First-principles data

According to r2SCAN+rVV10, La6PdTe2 (P-62m) has a volume of 31 Å³/atom.

At the DFT (PBEsol) level, Zn$_{4}$PbS$_{5}$ (#119) (remark: doubtful) shows a hole mass (harmonic mean over directions) of 0.387 m_e.

According to r2SCAN meta-GGA, RhNb$_{3}$ (#223) (at 300 K) has a frequency below which heat is carried (50%) of 114 cm-1 and a frequency below which heat is carried (90%) of 193 cm-1.

At the r2SCAN+U+rVV10 level, Ra2NiBr6 (P21/c) shows a net moment of 0.0 μB/atom.

According to HSE06 hybrid DFT, Ag2CdGeTe4 (I-42m) has an energy of formation of -0.3 eV/atom.

At the r2SCAN meta-GGA level, Al$_{2}$Au$_{2}$Ni$_{3}$ (#166) shows a unscreened plasma energy of free electrons of 5.72 eV, a lowest plasmon of 13.75 eV, a plasmonic quality −ε1/ε2 at 633 nm of 0.54, a sunlight absorbed by an opaque piece of 36 %, a daylight through a 10 nm film of 36 % and a width of hyperbolic range of 0.00 eV.

At the r2SCAN meta-GGA level, CuRu$_{4}$Nb$_{3}$ (#139) (remark: metallic, and in good metals electrons carry most of the heat) shows an electronic thermal conductivity by Wiedemann Franz at 300 K of 24 W/(m K), a bulk over shear modulus of 2.36, a longitudinal sound speed of 6.10 km/s, a transverse sound speed of 3.17 km/s, a mean sound speed of 3.55 km/s, a Debye temperature of 428 K and a minimum lattice thermal conductivity of 1.1 W/(m K).

At the r2SCAN+rVV10 shifted to the HSE06 gap level, VMnRb$_{2}$S$_{4}$ (#70) shows a theoretical onset above band gap of 0.31 eV, an onset of direct absorption at 10 per μm of 2.14 eV, a direct absorption at 589 nm of 0.00 per μm and an efficiency of an ideal solar cell 0.5 μm thick by direct absorption of 15.6 %.

At the r2SCAN meta-GGA level, InRh$_{2}$Ca (#225) shows an interband ε2 (3 eV) of 12 and an interband ε2 (5 eV) of 4.3.

At the r2SCAN meta-GGA level, Hf4C3As (P63/mmc) shows a states at Fermi level with spin-orbit coupling of 0.20 per eV per atom.

At the r2SCAN+rVV10 shifted to the HSE06 gap level, ordered Ga$_{0.5}$Al$_{0.5}$Sb (#115) shows a theoretical onset above band gap of 0.22 eV, an onset of direct absorption at 10 per μm of 2.28 eV, a direct absorption at 589 nm of 3.7 per μm and an efficiency of an ideal solar cell 0.5 μm thick by direct absorption of 24.6 %.

At the r2SCAN meta-GGA level, InYLa$_{2}$ (#139) shows a plasma frequency of 3.72 eV, a rms Fermi velocity of 3.86 ×10⁵ m/s, a resistivity times mean free path of 14.4 ×10⁻¹⁶ Ω m², a lowest plasma frequency of 3.38 eV, a highest plasma frequency of 3.88 eV and a resistivity times mean free path along best axis of 12.8 ×10⁻¹⁶ Ω m².

At the r2SCAN+rVV10 level, Pd2RhSe6 (C2/m) shows a resistivity times mean free path along worst axis of 122 ×10⁻¹⁶ Ω m².

When P (black phosphorus, Cmce) is measured, the hole mass is 0.222 m_e (single crystal, cyclotron mass, field perpendicular to ac plane, 1.3-3.2 meV, cyclotron resonance). According to r2SCAN+rVV10, fibrous red P has an electron density of states mass of 2.5 m_e, an effective density of conduction states at 300 K of 9.8e+19 per cm³, a distance to the next conduction band of 0.00 eV, a hole mass of 1.0 m_e, a hole density of states mass of 1.4 m_e and an effective density of valence states at 300 K of 4.2e+19 per cm³.

At the r2SCAN meta-GGA level, Sc$_{6}$Si$_{2}$SeS$_{3}$ (#12) shows a bulk modulus of 90 GPa.

At the r2SCAN+U+rVV10 level, CoYNaCl$_{6}$ (#163) shows an electrons per atom (filled shells, Y 4d) of 1.6, an electrons per atom (filled shells, Co 3d) of 7.2, a band centre from the valence band top (filled shells, Co 3d) of -2.61 eV, an electrons per atom (filled shells, Cl 3p) of 5.5 and a band centre from the valence band top (filled shells, Cl 3p) of -1.51 eV.

According to an optimally tuned hybrid, monticellite (MgCaSiO$_{4}$) has a theoretical band gap of 8.4 eV.

According to r2SCAN meta-GGA, LaBa$_{2}$TlO$_{5}$ (#36) has a distance to the next valence band of 0.00 eV.

At the r2SCAN meta-GGA level, AlSc$_{6}$Si$_{2}$ (#71) shows a nearest neighbours (Si–Si) of 2.36 Å, a nearest neighbours (Sc–Si) of 2.66 Å and a nearest neighbours (Sc–Al) of 2.92 Å.

According to r2SCAN meta-GGA, ordered LaGa$_{1.5}$Al$_{0.5}$ (#69) has a mean Bader basin volume (La) of 24.5 Å³, a mean Bader basin volume (Ga) of 26.6 Å³ and a mean Bader basin volume (Al) of 17.0 Å³.

According to r2SCAN meta-GGA, Co13Ni2 (P-1) has a bulk modulus of 205 GPa.

Measurements on SiC (6H, P63mc) find a thermal conductivity of 4.9 W/(cm K) (single crystal, in the basal plane, 300 K, n-type, N impurity 1e17 per cm3, longitudinal heat flow). Measurements on unstrained SiC (6H, P63mc) find a thermal conductivity of 273 W/(m K) (single crystal, along c, 300 K, semi-insulating). Measurements on unstrained SiC (α, P63mc) find a thermal conductivity of 490 W/(m K) (300 K). At the r2SCAN+rVV10 level, SiC (#187) (-1% uniaxial strain along [11-20]) shows a lowest optical phonon at the zone centre (negative if imaginary) of 60.92 cm⁻¹, a mean lattice thermal conductivity at 300 K of 70.89 W/(m K), a lattice thermal conductivity across the c axis at 300 K of 104.1 W/(m K), a lattice thermal conductivity along the c axis at 300 K of 4.419 W/(m K) and a mean lattice thermal conductivity at 300 K with a single isotope of each element of 72.28 W/(m K).

At the r2SCAN+U level, Na2NiFeF7 (Imma) shows an elastic constant (C44) of 43.7 GPa, an elastic constant (C55) of 29.6 GPa and an elastic constant (C66) of 39.5 GPa.

According to r2SCAN meta-GGA, Ca2Ru2Ge2C (C2/m) has a reflectance (450 nm) of 47 %, a reflectance (550 nm) of 43 %, a reflectance (633 nm) of 43 % and a reflectance (650 nm) of 43 %.